Calculated properties

AcTlRb2F8 (space group P2/m, No. 10); r2SCAN shifted to the HSE06 gap; photon energy at which the direct absorption coefficient reaches 1 μm⁻¹ 5.32 eV; calculated optical absorption onset relative to Eg 0.19 eV; photon energy at which the direct absorption coefficient reaches 10 μm⁻¹ 5.77 eV; α_dir(589 nm) 0.00 per μm; η_max of an ideal 0.5 μm thick solar cell (direct transitions only) 0.0 %
Lu2BaSi3O10 (space group P2_1/m, No. 11); r2SCAN shifted to the HSE06 gap; photon energy at which the direct absorption coefficient reaches 1 μm⁻¹ 6.95 eV; calculated optical absorption onset relative to Eg 0.37 eV; photon energy at which the direct absorption coefficient reaches 10 μm⁻¹ 8.00 eV; α_dir(589 nm) 0.00 per μm; η_max of an ideal 0.5 μm thick solar cell (direct transitions only) 0.0 %
La2TeS2 (space group Immm, No. 71); r2SCAN+rVV10 shifted to the HSE06 gap; photon energy at which the direct absorption coefficient reaches 1 μm⁻¹ 3.12 eV; calculated optical absorption onset relative to Eg 0.39 eV; photon energy at which the direct absorption coefficient reaches 10 μm⁻¹ 3.22 eV; α_dir(589 nm) 0.00 per μm; η_max of an ideal 0.5 μm thick solar cell (direct transitions only) 3.0 %
MoVKF6 (space group P312, No. 149); r2SCAN+U shifted to the HSE06 gap; photon energy at which the direct absorption coefficient reaches 1 μm⁻¹ 3.80 eV; calculated optical absorption onset relative to Eg 0.28 eV; photon energy at which the direct absorption coefficient reaches 10 μm⁻¹ 3.85 eV; α_dir(589 nm) 0.00 per μm; η_max of an ideal 0.5 μm thick solar cell (direct transitions only) 0.3 %